First-principles data

[r²SCAN] Y₄Ru₃Ga intermetallic in P4/mmm, #123: cell volume V = 162.6 Å³, number of atoms in the cell = 8
[r²SCAN] Mn₃Pd₂Au₃ intermetallic in P-62m, #189: cell volume V = 129.0 Å³, number of formula units Z = 1
[HSE] BaSrSn2F12 in R-3m: cell volume V (hexagonal axes, 48 atoms) = 707.9 Å³
[MACE-MPA-0 (machine-learned potential)] SrLa4Mg in P4/mmm: cell volume V (Z = 1) = 224.5 Å³, volume per atom = 37.42 Å³
[r²SCAN] Cs₂KWBrCl₅ in I4mm, #107: cell volume V = 635.9 Å³, number of atoms in the cell = 20, volume per atom = 31.79 Å³
[PET-OMat-S (machine-learned potential)] B19 TiAu in Pmma, #51: cell volume V (4 atoms) = 68.45 Å³
[GGA-PBEsol] W4AlGa in Cmmm: cell volume V = 183.7 Å³, number of formula units Z = 2
[r²SCAN] copper niobium oxide Cu₃Nb₂O₈ in P-1, #2: cell volume V (Z = 1) = 149.8 Å³
[r²SCAN] strontium iridium boride Sr₂IrB₁₀ in Pbam, #55: cell volume V = 285.5 Å³, number of atoms in the cell = 26, volume per atom = 10.98 Å³
[GGA-PBE] Mg3SSeTe in P3m1: cell volume V (6 atoms) = 167.1 Å³, volume per atom = 27.85 Å³
[r²SCAN] Y₇Sc₂Rh₃Cu₃ intermetallic in R3, #146: cell volume V (hexagonal axes, 45 atoms) = 1025 Å³, volume per atom = 22.77 Å³
[r²SCAN] Y₂HfTi₃Ir₄ intermetallic in C222, #21: cell volume V = 396.3 Å³, number of formula units Z = 2
[r2SCAN+rVV10] scandium titanium niobium carbide ScTi₂NbC₄ in Imma, #74: cell volume V (Z = 4) = 348.0 Å³
[r²SCAN] lithium barium germanide Li₂BaGe₂ in I4/mmm, #139: cell volume V = 232.3 Å³, number of atoms in the cell = 10, volume per atom = 23.23 Å³
[r²SCAN] YZnAl intermetallic in P6₃/mmc, #194: cell volume V = 124.1 Å³, number of formula units Z = 2, volume per atom = 20.68 Å³
[r²SCAN] Th3Mn2Co2Si4 in Immm: cell volume V (Z = 2) = 412.9 Å³